Simulation summary

formula & space group & functional & result & lab value \\
\hline
V$_{2}$CoIrSi$_{2}$ & Pm, no. 6 & r²SCAN shifted to the HSE06 gap & refractive index at long wavelengths 4.56; electronic permittivity 20.8; refractive index at 589 nm 7.10; birefringence at long wavelengths 0.053; birefringence at 589 nm 0.169; onset of direct absorption at 1 per μm 1.64 eV & - \\
AgBiP2S6 & P-1 & r²SCAN shifted to the HSE06 gap + spin-orbit coupling & refractive index at long wavelengths 2.84; electronic permittivity 8.09; refractive index at 589 nm 3.32; birefringence at long wavelengths 0.178; birefringence at 589 nm 0.226; onset of direct absorption at 1 per μm 1.93 eV & - \\
Ti$_{2}$V$_{2}$O$_{7}$ & P1, no. 1 & r²SCAN+U shifted to the HSE06 gap & refractive index at long wavelengths 2.44; electronic permittivity 5.97; refractive index at 589 nm 3.14; birefringence at long wavelengths 0.896; birefringence at 589 nm 2.150; onset of direct absorption at 1 per μm 2.24 eV & - \\
Sr$_{3}$Al$_{2}$NpO$_{9}$ & P-3m1, no. 164 & r²SCAN shifted to the HSE06 gap & refractive index at long wavelengths 2.04; electronic permittivity 4.16; refractive index at 589 nm 2.11; birefringence at long wavelengths 0.050; birefringence at 589 nm 0.061; Abbe number 18 & - \\
ordered Sr$_{0.5}$Ca$_{0.5}$ClF & P4/nmm, no. 129 & r²SCAN shifted to the HSE06 gap & refractive index at long wavelengths 1.69; electronic permittivity 2.84; refractive index at 589 nm 1.70; birefringence at long wavelengths 0.018; birefringence at 589 nm 0.019; Abbe number 58 & - \\
Cs2PdI2Cl4 & I4/mmm, tetragonal & r²SCAN+rVV10 shifted to the HSE06 gap & refractive index at long wavelengths 2.64; electronic permittivity 6.98; birefringence at long wavelengths 1.454; birefringence at 589 nm 0.855; onset of direct absorption at 1 per μm 1.80 eV; theoretical onset above band gap 0.28 eV & - \\
KOH (potassium hydroxide) & P2$_{1}$/c, no. 14 & r²SCAN shifted to the HSE06 gap & refractive index at long wavelengths 1.53; electronic permittivity 2.35; refractive index at 589 nm 1.55; birefringence at long wavelengths 0.028; birefringence at 589 nm 0.027; Abbe number 56 & KOH (P21/m): refractive index = 1.497 (at 589 nm, greatest principal value) \\
C$_{9}$H$_{14}$ClNO$_{4}$ & P-1, no. 2 & r²SCAN+rVV10 shifted to the HSE06 gap & refractive index at long wavelengths 1.69; electronic permittivity 2.84; refractive index at 589 nm 1.72; birefringence at long wavelengths 0.201; birefringence at 589 nm 0.226; Abbe number 33 & - \\
Mg$_{30}$MnCrO$_{32}$ & P4/mmm, no. 123 & r²SCAN+U shifted to the HSE06 gap & refractive index at long wavelengths 1.70; electronic permittivity 2.90; refractive index at 589 nm 1.72; birefringence at long wavelengths 0.001; birefringence at 589 nm 0.001; Abbe number 62 & - \\
Na$_{2}$Sm$_{2}$PaS$_{6}$ & C2/m, no. 12 & r²SCAN+rVV10 shifted to the HSE06 gap & refractive index at long wavelengths 2.24; electronic permittivity 5.02; refractive index at 589 nm 2.42; birefringence at long wavelengths 0.221; birefringence at 589 nm 0.457; onset of direct absorption at 1 per μm 1.83 eV & - \\
LiZnFeF$_{6}$ & P321, no. 150 & r²SCAN+U shifted to the HSE06 gap & refractive index at long wavelengths 1.54; electronic permittivity 2.39; refractive index at 589 nm 1.56; birefringence at long wavelengths 0.004; birefringence at 589 nm 0.003; Abbe number 46 & - \\
colquiriite-type LiCaCrF$_{6}$ & - & r²SCAN+U shifted to the HSE06 gap & refractive index at long wavelengths 1.47; electronic permittivity 2.17; refractive index at 589 nm 1.48; birefringence at long wavelengths 0.006; birefringence at 589 nm 0.006; Abbe number 80 & - \\
AgVO$_{3}$ (silver metavanadate) & R-3, no. 148 & r²SCAN shifted to the HSE06 gap & refractive index at long wavelengths 2.61; electronic permittivity 6.83; refractive index at 589 nm 2.88; birefringence at long wavelengths 0.210; birefringence at 589 nm 0.269; Abbe number 6.2 & - \\
Na$_{2}$Nb$_{3}$Cl$_{9}$ & C2/m, no. 12 & r²SCAN shifted to the HSE06 gap & refractive index at long wavelengths 2.45; electronic permittivity 6.00; refractive index at 589 nm 2.01; birefringence at long wavelengths 0.026; birefringence at 589 nm 0.090; onset of direct absorption at 1 per μm 1.49 eV & - \\
ordered Cs$_{0.5}$Rb$_{0.5}$AtO$_{3}$ & Pm, no. 6 & r²SCAN shifted to the HSE06 gap & refractive index at long wavelengths 2.15; electronic permittivity 4.62; refractive index at 589 nm 2.27; birefringence at long wavelengths 0.114; birefringence at 589 nm 0.148; Abbe number 11 & - \\
Na2MnGaF7 & P3121 & r²SCAN+U shifted to the HSE06 gap & refractive index at long wavelengths 1.41; electronic permittivity 1.99; refractive index at 589 nm 1.42; birefringence at long wavelengths 0.003; birefringence at 589 nm 0.003; Abbe number 79 & - \\